Computed values

Calculations on triclinic Mn(C3H6O)2(SCN)2 in P-1 with r2SCAN+rVV10 yield a C45 of 1.3 GPa, a C46 of -0.2 GPa and a C56 of 0.5 GPa. With r2SCAN+rVV10, we obtain for monoclinic C8H12O2 in P2_1 a C11 of 32.3 GPa, a C12 of 5.9 GPa, a C13 of 10.9 GPa, a C22 of 25.6 GPa, a C23 of 7.5 GPa and a C33 of 17.2 GPa. Calculations on rhombohedral Ca3MnO6Zn in R-3c with r2SCAN+U yield a C11 of 230 GPa, a C12 of 92.8 GPa, a C13 of 65.7 GPa, a C33 of 317 GPa, a C44 of 66.2 GPa and a C14 of 1.2 GPa. With DFT (r2SCAN), we obtain for orthorhombic Au3Zr in Pmmn a C11 of 255 GPa, a C12 of 111 GPa, a C13 of 109 GPa, a C22 of 200 GPa, a C23 of 145 GPa and a C33 of 253 GPa. Calculations on La2ZnPtO6 in P21/c with DFT (r2SCAN) yield a C44 of 70.0 GPa, a C55 of 56.7 GPa, a C66 of 61.0 GPa, a C15 of -8.0 GPa, a C25 of -5.3 GPa and a C35 of 8.8 GPa. With r2SCAN+U, we obtain for Ba2V3HP6O22 in P-1 a C45 of 9.9 GPa, a C46 of -13.3 GPa and a C56 of -9.6 GPa. With DFT (r2SCAN), we obtain for orthorhombic BaSnSr in Pnma a C11 of 20.2 GPa, a C12 of 16.9 GPa, a C13 of 10.4 GPa, a C22 of 43.4 GPa, a C23 of 19.3 GPa and a C33 of 45.3 GPa. Calculations on Ca2CuGe2Si in Fmmm with DFT (r2SCAN) yield a C11 of 186 GPa, a C12 of 17.7 GPa, a C13 of 48.3 GPa, a C22 of 100 GPa, a C23 of 18.4 GPa and a C33 of 182 GPa. With r2SCAN+rVV10, we obtain for monoclinic rhenium trioxyfluoride (ReO3F) in P2/c a C44 of 10.7 GPa, a C55 of 17.7 GPa, a C66 of 17.9 GPa, a C15 of 1.1 GPa, a C25 of 9.0 GPa and a C35 of -7.8 GPa. With r2SCAN+rVV10, we obtain for C18H12CoN2S2 in P21/c a C44 of 15.7 GPa, a C55 of 4.3 GPa, a C66 of 7.1 GPa, a C15 of 0.2 GPa, a C25 of -1.0 GPa and a C35 of -1.5 GPa. Calculations on monoclinic AlCrLa3S7 in P2_1 with r2SCAN and PBEsol+U yield a C44 of 33.9 GPa, a C55 of 36.1 GPa, a C66 of 31.1 GPa, a C15 of 0.8 GPa, a C25 of -0.1 GPa and a C35 of -0.5 GPa. Calculations on tetragonal SrZn11 in I4_1/amd with DFT (r2SCAN) yield a C11 of 162 GPa, a C12 of 40.6 GPa, a C13 of 41.2 GPa, a C33 of 164 GPa, a C44 of 59.0 GPa and a C66 of 52.2 GPa. Calculations on monoclinic nickel(II) aluminate (NiAl2O4) in Cm with r2SCAN+U yield a C44 of 107 GPa, a C55 of 91.0 GPa, a C66 of 116 GPa, a C15 of 32.2 GPa, a C25 of -22.5 GPa and a C35 of -14.7 GPa. With DFT (r2SCAN), we obtain for monoclinic Pd3YZn9 in C2/m a C11 of 184 GPa, a C12 of 77.3 GPa, a C13 of 75.9 GPa, a C22 of 157 GPa, a C23 of 106 GPa and a C33 of 152 GPa. Calculations on CuMn2CrO6 in P1 with r2SCAN+U yield a C44 of 64.7 GPa, a C55 of 95.0 GPa, a C66 of 95.3 GPa, a C14 of 0.8 GPa, a C15 of -1.1 GPa and a C16 of 21.3 GPa. Calculations on triclinic Al2CaO6Si in P1 with DFT (r2SCAN) yield a C24 of -3.3 GPa, a C25 of 18.5 GPa, a C26 of 5.9 GPa, a C34 of -8.1 GPa, a C35 of 15.2 GPa and a C36 of 3.7 GPa.